Simulation summary

Within DFT (r2SCAN), the scandium iridium boride ScIr₃B (space group Pm3̄m) is found to have a modulus of rigidity of 131 GPa, a tensile modulus of 337 GPa, a Poisson ratio (ν) of 0.28, a density ρ of 15 g/cm3, an inverse volume compressibility of 257 GPa and a universal anisotropy of 0.45.
Within r2SCAN+rVV10, Mg2 S1 Se7 Sn3 (space group P2₁3) is found to have a modulus of rigidity of 22 GPa and a tensile modulus of 58 GPa.
Within DFT (r2SCAN), the copper chromium sulfide Cu₄CrS₄ (space group I4̄2m) is found to have a modulus of rigidity of 32.3 GPa, a tensile modulus of 85.6 GPa, a Poisson ratio (ν) of 0.33, a density ρ of 4.76 g/cm3, an inverse volume compressibility of 81.5 GPa and a universal anisotropy of 0.46.
Within DFT (r2SCAN), intermetallic Fe₃Ir (space group Fm3̄m) is found to have a modulus of rigidity of 95 GPa and a tensile modulus of 249 GPa.